- In2Pt2Ba (I4/mmm): r²SCAN+rVV10 unit cell volume (10 atoms) 238.7 Å³
- ZnBa2I4F2 (P-4m2): r2SCAN meta-GGA cell volume (9 atoms) 304.5 Å³
- Mn2CsP2 (I4/mmm): SevenNet-0 (machine-learned potential) unit cell volume 217.7 Å³, number of atoms in the cell 10
- PtMgCa (I4/mmm): DFT (PBEsol) volume of the conventional unit cell 259.6 Å³, number of atoms in the cell 12, volume per atom 21.63 Å³
- NiZrSi (P2_1/m): r2SCAN meta-GGA volume of the conventional unit cell (Z = 6) 266.9 Å³
- AgRu2La5 (I4/mcm): r2SCAN meta-GGA volume of the conventional unit cell 902.1 Å³, number of atoms in the cell 32
- VNiF5 (C2/c): PBE+U unit cell volume (Z = 4) 367.1 Å³, volume per atom 13.11 Å³
- CuZr4As (P4/mcc): DFT (PBEsol) cell volume 226.6 Å³, number of formula units Z 2